Simulation summary

compound & space group & functional & result \\
\hline
ordered Ta$_{0.5}$Nb$_{0.5}$C & #2 & PBEsol & unit cell volume (8 atoms) 87.88 Å³; volume per atom 10.99 Å³ \\
K$_{3}$BaHTe$_{2}$ & #107 & r2SCAN & unit cell volume 486.1 Å³; number of atoms in the cell 14; volume per atom 34.72 Å³ \\
ordered PbSi$_{0.5}$Ge$_{0.5}$O$_{3}$ & #225 & AM05 & unit-cell volume (40 atoms) 427.4 Å³ \\
ordered WGe$_{0.5}$Si$_{1.5}$ & #38 & SevenNet-0 (machine-learned potential) & unit-cell volume (12 atoms) 169.5 Å³ \\
BiK2RbSe3 & P213, No. 198 & r2SCAN+rVV10 & volume of the unit cell 949.8 Å³; number of atoms in the cell 28 \\
TiNbMo$_{6}$ & #123 & PBEsol & unit cell volume (8 atoms) 124.1 Å³ \\
ordered Mg$_{0.5}$Cd$_{0.5}$Cl$_{2}$ & #12 & PBE+D3 & unit cell volume (12 atoms) 288.4 Å³; volume per atom 24.03 Å³ \\
CdInGaSe$_{2}$Te$_{2}$ & #5 & PBEsol & unit cell volume (14 atoms) 422.5 Å³ \\
pyrochlore Lu$_{2}$Mn$_{2}$O$_{7}$ & - & r2SCAN+U & conventional cell volume 944.2 Å³; number of atoms in the cell 88 \\
Mg$_{4}$La$_{4}$N$_{4}$S$_{3}$O & #8 & MACE-MPA-0 (machine-learned potential) & cell volume V (32 atoms) 623.8 Å³ \\
Ba$_{6}$Pd$_{2}$TlBr$_{3}$ & #12 & r2SCAN+rVV10 & cell volume V (24 atoms) 915.1 Å³ \\
BaAg$_{2}$Zn$_{3}$ & #12 & r2SCAN & volume of the conventional unit cell 533.5 Å³; number of atoms in the cell 24 \\
GaB$_{2}$As$_{2}$Sb & #156 & r2SCAN+rVV10 & cell volume V (Z = 1) 107.8 Å³ \\
Hf4O3N2 & C2/m & r2SCAN & unit cell volume (18 atoms) 217.1 Å³ \\
Ra$_{2}$BaAg$_{3}$P$_{3}$ & #189 & r2SCAN+rVV10 & unit cell volume 241.4 Å³; number of formula units Z 1 \\
C$_{4}$H$_{8}$N$_{10}$S$_{8}$ & #2 & PET-MAD-S 1.6+D3(BJ) (machine-learned potential) & cell volume (Z = 1) 405.8 Å³ \\